Simulation summary

| Crystal | Space group | Method | Result |
|---|---|---|---|
| BaSeS | Cc, monoclinic | PBE | unit-cell volume 385.8 Å³; number of atoms in the cell 12 |
| TaMo2N3 | P63/mmc | PET-MAD-S 1.6 (machine-learned potential) | unit-cell volume 123.3 Å³; number of formula units Z 2 |
| rock-salt SrSe | Fm-3m | PET-OMAD-S (machine-learned potential) | unit cell volume 238.0 Å³; number of formula units Z 4 |
| K4In4AsP3 | P1 | r2SCAN | cell volume 356.0 Å³; number of formula units Z 1; volume per atom 29.67 Å³ |
| Cu2S | Pn-3m, cubic | r2SCAN | conventional cell volume 118.1 Å³; number of formula units Z 2 |
| InGa3BiSb3 | R3m | r2SCAN | cell volume (hexagonal axes) 748.3 Å³; number of formula units Z 3 |
| VSn | I4/mmm | rev-vdW-DF2 | cell volume V 156.8 Å³; number of atoms in the cell 8 |
| Mg5Ni2O8 | Immm, orthorhombic | r2SCAN+U | volume of the unit cell 288.3 Å³; number of atoms in the cell 30; volume per atom 9.610 Å³ |
| HfSi | P63/mmc, hexagonal | PET-OMAD-S (machine-learned potential) | cell volume (4 atoms) 77.43 Å³ |
| TiGe | F-43m | SevenNet-l3i5 (machine-learned potential) | volume of the conventional unit cell 206.6 Å³; number of formula units Z 4; volume per atom 25.82 Å³ |
| BaCr2Bi2 | I4/mmm, tetragonal | r2SCAN+rVV10 | unit cell volume (10 atoms) 284.8 Å³; volume per atom 28.48 Å³ |
| orthorhombic perovskite LaGaO3 | - | r2SCAN+U | conventional cell volume 236.4 Å³; number of atoms in the cell 20; volume per atom 11.82 Å³ |
| Hf7SiO16 | P1 | r2SCAN | unit-cell volume (48 atoms) 538.6 Å³ |
| LuFeSi | Cmcm, orthorhombic | PET-OMat-S (machine-learned potential) | unit cell volume (12 atoms) 194.9 Å³; volume per atom 16.24 Å³ |
| cinnabar CdTe | P3121 | r2SCAN+rVV10 | unit cell volume (Z = 3) 185.7 Å³; volume per atom 30.95 Å³ |
| Hg3Cl2 | C2/m, monoclinic | r2SCAN+rVV10 | volume of the unit cell (Z = 4) 528.8 Å³ |
| SiTeSe | P42/nmc, tetragonal | r2SCAN+rVV10 | volume of the conventional unit cell (Z = 8) 702.2 Å³ |
| LaYAl2 | Fm-3m, cubic | PBEsol | unit cell volume (16 atoms) 391.7 Å³ |
| Sm4GaSbS9 | Aea2, orthorhombic | MS2 | unit cell volume 2716 Å³; number of formula units Z 8 |
| CdSn2GeSe4 | R3m | r2SCAN | cell volume (hexagonal axes) 654.2 Å³; number of formula units Z 3 |
| Mg2Zr4CN | P-3m1, trigonal | PBEsol | volume of the unit cell 145.4 Å³; number of atoms in the cell 8; volume per atom 18.18 Å³ |
| TiRuIr2O8 | Cmm2, orthorhombic | PBE | volume of the unit cell 260.8 Å³; number of atoms in the cell 24 |
| KBC | P-6m2 | LDA | volume of the unit cell (3 atoms) 33.48 Å³ |
| La4CuAg2In | R-3m, rhombohedral | PBEsol | conventional cell volume (hexagonal axes) 629.2 Å³; number of atoms in the cell 24 |
| Ag5Pd | R32, rhombohedral | LDA | unit-cell volume (hexagonal axes, Z = 3) 282.7 Å³; volume per atom 15.71 Å³ |
| GeAs4Se7 | P-3m1 | vdW-DF-cx | unit cell volume 268.8 Å³; number of formula units Z 1 |
| BaAlOsO6 | P312, trigonal | r2SCAN | unit cell volume 127.4 Å³; number of formula units Z 1; volume per atom 14.15 Å³ |
| Hf2RuAu6 | C2/m, monoclinic | PET-OMat-S (machine-learned potential) | conventional cell volume 321.7 Å³; number of atoms in the cell 18 |
| Na2GeBr4 | Cmmm, orthorhombic | HISS | unit-cell volume 420.3 Å³; number of formula units Z 2 |
| L12 NiPt3 | - | r2SCAN | unit-cell volume 57.17 Å³; number of formula units Z 1 |
| Na2ZrSe3 | C2/m, monoclinic | r2SCAN | unit cell volume (24 atoms) 575.0 Å³; volume per atom 23.96 Å³ |
| Hg5S4Se | R3m, rhombohedral | PBEsol | cell volume V (hexagonal axes, 30 atoms) 785.5 Å³ |